Task: estimate the r2SCAN meta-GGA result for BeCeH$_{5}$ (Imm2).
Answer: calculated E$_{g}$ 0.00 eV

Task: estimate the r2SCAN meta-GGA result for ZnThAsN (R$\bar{3}$m).
Answer: As 4s orbital occupancy per atom 1.7, centroid of the occupied As 4s PDOS (E$_{VBM}$ = 0) -10.94 eV, As 4p orbital occupancy per atom 4.4, centroid of the occupied As 4p PDOS (E$_{VBM}$ = 0) -2.72 eV, N 2p orbital occupancy per atom 3.9 and centroid of the occupied N 2p PDOS (E$_{VBM}$ = 0) -2.67 eV

Task: estimate the r2SCAN+U result for Fe$_{3}$CoCa$_{2}$Sr$_{2}$O$_{12}$ (Pm).
Answer: mean Bader atomic volume of strontium 14.7 Å³, mean Bader atomic volume of calcium 11.5 Å³, mean Bader atomic volume of cobalt 6.9 Å³, mean Bader atomic volume of iron 6.7 Å³ and mean Bader atomic volume of oxygen 11.9 Å³

Q: What does r2SCAN meta-GGA give for CrPdAu6 (P4/mmm) (remark: metallic, and in good metals electrons carry most of the heat)?
A: The bulk modulus divided by modulus of rigidity is 5.66, the longitudinal sound velocity v$_{L}$ is 3.34 km/s, the transverse sound velocity is 1.26 km/s, the Debye velocity is 1.43 km/s, the θ$_{D}$ is 166 K and the κ$_{L}$,min is 0.49 W/m-K.